r²SCAN shifted to the HSE06 gap with spin–orbit coupling predicts that RbBi₃O₄I₂ (Amm2, no. 38) has a long-wavelength refractive index of 2.38, a high-frequency dielectric constant ε∞ of 5.68, a refractive index at 589 nm of 2.65, a birefringence Δn at long wavelengths of 0.217, a double refraction for 589 nm light of 0.379 and a direct absorption edge (α = 1 μm⁻¹) of 2.26 eV.
r²SCAN shifted to the HSE06 gap gives Sr₂InRh₃O₈ (R3m, no. 160) a long-wavelength refractive index of 2.19, a high-frequency dielectric constant ε∞ of 4.80, a refractive index at 589 nm of 2.29, a birefringence Δn at long wavelengths of 0.219, a double refraction for 589 nm light of 0.275 and a V-number of 14.
r²SCAN shifted to the HSE06 gap with spin–orbit coupling gives Rb3K2AuBi2 (R-3m) a long-wavelength refractive index of 2.81, a high-frequency dielectric constant ε∞ of 7.88, a refractive index at 589 nm of 3.28, a birefringence Δn at long wavelengths of 0.714, a double refraction for 589 nm light of 0.783 and a direct absorption edge (α = 1 μm⁻¹) of 1.10 eV.
r²SCAN+U shifted to the HSE06 gap gives α-LiFe₅O₈ a long-wavelength refractive index of 2.22, a high-frequency dielectric constant ε∞ of 4.94, a refractive index at 589 nm of 2.34, a V-number of 13, a direct absorption edge (α = 1 μm⁻¹) of 3.53 eV and a theoretical absorption edge offset above Eg of 0.46 eV.
Experimentally, PbMoO4 (I41/a) has a refractive index of 2.26 (scheelite, single crystal, 298 K) and a size of the birefringence of 0.12 (wulfenite, single crystal, at 589 nm). r²SCAN shifted to the HSE06 gap predicts that wulfenite (PbMoO₄) has a long-wavelength refractive index of 2.27, a high-frequency dielectric constant ε∞ of 5.14, a refractive index at 589 nm of 2.36, a birefringence Δn at long wavelengths of 0.081, a double refraction for 589 nm light of 0.107 and a V-number of 18.
r²SCAN+U shifted to the HSE06 gap gives Na2RaCoV2O8 (P-3) a long-wavelength refractive index of 1.98, a high-frequency dielectric constant ε∞ of 3.93, a refractive index at 589 nm of 2.04, a birefringence Δn at long wavelengths of 0.028, a double refraction for 589 nm light of 0.027 and a V-number of 24.
r²SCAN shifted to the HSE06 gap predicts that CaAlO(BO3) (Ccc2) has a long-wavelength refractive index of 1.58, a high-frequency dielectric constant ε∞ of 2.49, a refractive index at 589 nm of 1.59, a birefringence Δn at long wavelengths of 0.031, a double refraction for 589 nm light of 0.032 and a V-number of 68.
r²SCAN+rVV10 shifted to the HSE06 gap gives C₁₆H₆O₈Pb₂ (C2/m, no. 12) a long-wavelength refractive index of 2.00, a high-frequency dielectric constant ε∞ of 4.00, a refractive index at 589 nm of 2.09, a birefringence Δn at long wavelengths of 0.468, a double refraction for 589 nm light of 0.568 and a V-number of 13.